DFT results

With r²SCAN, we obtain for LaY<sub>2</sub>Mg<sub>6</sub> (P6/mmm) a R(450 nm) of 63 %, a R(550 nm) of 65 %, a R(633 nm) of 66 % and a R(650 nm) of 66 %. Calculations on BaAg (Pnma) with r²SCAN yield a R(450 nm) of 48 %, a R(550 nm) of 52 %, a R(633 nm) of 58 % and a R(650 nm) of 58 %. Calculations on ordered Hf<sub>0.5</sub>Zr<sub>1.5</sub>Cu (P4mm) with r²SCAN yield a R(450 nm) of 63 %, a R(550 nm) of 55 %, a R(633 nm) of 55 % and a R(650 nm) of 55 %. Calculations on V<sub>5</sub>Re<sub>4</sub> (I4/mmm) with r²SCAN yield a R(450 nm) of 56 %, a R(550 nm) of 53 %, a R(633 nm) of 54 % and a R(650 nm) of 54 %. Calculations on Hf<sub>2</sub>Pd<sub>2</sub>In (P4/mbm) with r²SCAN yield a R(450 nm) of 52 %, a R(550 nm) of 52 %, a R(633 nm) of 53 % and a R(650 nm) of 54 %. Calculations on ScMgPd<sub>2</sub>Al<sub>4</sub> (Amm2) with r²SCAN yield a R(450 nm) of 57 %, a R(550 nm) of 54 %, a R(633 nm) of 55 % and a R(650 nm) of 55 %. Calculations on Ca3In2Sn (Cmmm) with r²SCAN yield a R(450 nm) of 54 %, a R(550 nm) of 60 %, a R(633 nm) of 69 % and a R(650 nm) of 70 %. With r²SCAN, we obtain for SrCu3Ge2 (C2/m) a R(450 nm) of 42 %, a R(550 nm) of 50 %, a R(633 nm) of 54 % and a R(650 nm) of 56 %.